formula	symmetry	functional	result
KYHfTiO6	P21/c	r2SCAN+rVV10	conventional cell volume (40 atoms) 520.0 Å³
orthorhombic TiCoO3	Pnma	PBEsol	conventional cell volume 193.5 Å³; number of atoms in the cell 20
orthorhombic RuCrV	Amm2	r2SCAN	unit cell volume (Z = 4) 158.3 Å³; volume per atom 13.19 Å³
monoclinic TiCl2	C2/c	r2SCAN+U+rVV10	conventional cell volume (24 atoms) 547.9 Å³
rhombohedral MgCeN2	R-3m	r2SCAN	unit-cell volume (hexagonal axes, 12 atoms) 163.7 Å³; volume per atom 13.64 Å³
orthorhombic ZnSiSbAs	I212121	PET-MAD-S 1.6 (machine-learned potential)	volume of the conventional unit cell 391.0 Å³; number of atoms in the cell 16
tetragonal Bi2Ta16HfCs	P4mm	r2SCAN+rVV10	conventional cell volume 404.8 Å³; number of atoms in the cell 20
tetragonal PbMn2	I4/mmm	r2SCAN	volume of the conventional unit cell (Z = 2) 121.3 Å³; volume per atom 20.21 Å³
orthorhombic ordered Cs0.5Na2.5As	Immm	WC	unit-cell volume (16 atoms) 523.4 Å³
Cu4LiAl	C2/m	vdW-DF2	unit cell volume (12 atoms) 162.4 Å³
half-Heusler SnPdZr	-	PBE	cell volume V 261.0 Å³; number of formula units Z 4
triclinic LaYB2O6	P1	r2SCAN	volume of the conventional unit cell (20 atoms) 236.4 Å³